DFT results

Task: estimate the r2SCAN meta-GGA result for BaGe3Rh in #107.
Answer: vibrational Helmholtz free energy at 50 K 24 meV per atom, vibrational Helmholtz free energy at 100 K 19 meV per atom, vibrational Helmholtz free energy at 200 K -3 meV per atom, vibrational Helmholtz free energy at 298 K -37 meV per atom, vibrational Helmholtz free energy at 600 K -186 meV per atom and vibrational Helmholtz free energy at 1000 K -443 meV per atom

Task: estimate the r2SCAN+SOC result for n-type carriers in Dy2O2Te in #139 (remark: The undoped crystal's own electrons and holes change the coefficient by 10 μV/K or more up to 10¹⁸ per cm³ at 900 K, and the second set's often at heavier doping and lower temperature too. Those values hang on the gap, and on giving electrons and holes the same relaxation time. r2SCAN usually makes a gap too narrow. In the DFT code and without spin-orbit coupling, HSE06 gives these bands a gap of 1.68 eV).
Answer: peak relaxation-time-normalized power factor at 300 K 11 ×10¹⁰ W/(m K² s), peak relaxation-time-normalized power factor at 600 K 22 ×10¹⁰ W/(m K² s) and peak relaxation-time-normalized power factor at 900 K 33 ×10¹⁰ W/(m K² s)

Task: estimate the G0W0 with the Bethe-Salpeter equation (from r2SCAN) result for Ca2O8Pt3 in #166 (remark: estimated for the indirect exciton, with the direct one at 2.30 eV).
Answer: calculated G0W0+BSE optical gap 2.17 eV

Task: estimate the r2SCAN+rVV10 result for BiK4Na2Sb in #187.
Answer: enthalpy of formation -0.6 eV atom⁻¹

Q: What does r2SCAN meta-GGA give for F2FrH4N in #62?
A: The electron effective mass m* is 0.45 m_0.

Q: What does BLYP give for Ga3Mn2Ni in #123 (remark: doubtful: it includes the strain energy of another functional's geometry)?
A: The enthalpy of formation is 0.0 eV atom⁻¹.

Q: What does r2SCAN meta-GGA give for GeNi6Zn2 in #189?
A: The N_3d(E_F) of Ni in states/(eV·Ni atom) is 0.85, the N_3d(E_F) of Zn in states/(eV·Zn atom) is 0.016, the N_4s(E_F) of Ge in states/(eV·Ge atom) is 0.10 and the N_4p(E_F) of Ge in states/(eV·Ge atom) is 0.26.

Q: What does DFT (PBEsol) give for BCo2SiY in #107?
A: The lowest optical-branch frequency at the BZ center (negative for an imaginary mode) is 189.3 cm⁻¹, the phonon-limited in-plane resistivity ρ_ab at 300 K is 18.43 μΩ cm, the e-ph resistivity at 300 K (I ∥ c) is 7.178 μΩ cm, the λ_e-ph is 0.241 and the electronic MFP λ_e (T = 300 K) is 10.12 nm.

Task: estimate the r2SCAN meta-GGA result for the (010) surface of Ti3NiIr2GaAl2 in Amm2 (ending in Al over Ir and, on the other side, ending in TiNiGa over Al).
Answer: mean E_surf 2.36 J/m² and mean surface stress (f_xx + f_yy)/2 (tension positive) 2.3 N/m

Q: What does HSE06 hybrid DFT give for CrV2O6 in C2?
A: The calculated energy band gap is 2.6 eV.

Q: What does PBEsol+DMFT give for Al2Ni3PdTi2 in #156?
A: The long-time d-shell moment in the paramagnet (maximum over sites) is 0.148 μ_B, the largest equal-time local magnetic moment of any d shell is 1.623 μ_B and the quasiparticle mass enhancement is 1.186.

Q: What does HISS give for AuKSe2 in #127 (-3% biaxial strain in the (100) plane)?
A: The lowest optical-branch frequency at the BZ center (negative for an imaginary mode) is 18.66 cm⁻¹.